Calculated properties

r2SCAN with spin–orbit coupling predicts that CoZr6Cl15 (Im-3m) has a spin-orbit splitting energy Δ0 of the valence band of 0.004 eV, a spin-orbit-induced spin splitting in the valence band of 0.00 meV, a valence-band spin-splitting coefficient α of 0.00 eV Å, a spin-orbit split-off energy of the conduction band of 0.018 eV and a conduction-band spin splitting Δc of 0.00 meV. r2SCAN with spin–orbit coupling predicts that LiAgI2 (P3m1) has a spin-orbit splitting energy Δ0 of the valence band of 0.57 eV, a spin-orbit-induced spin splitting in the valence band of 0.00 meV, a conduction-band spin splitting Δc of 0.00 meV and a spin-splitting coefficient α for conduction electrons of 0.18 eV Å. r2SCAN with spin–orbit coupling predicts that Cu4HfTe4 (I-42m, no. 121) has a spin-orbit splitting energy Δ0 of the valence band of 0.19 eV, a spin-orbit-induced spin splitting in the valence band of 0.00 meV and a conduction-band spin splitting Δc of 56 meV.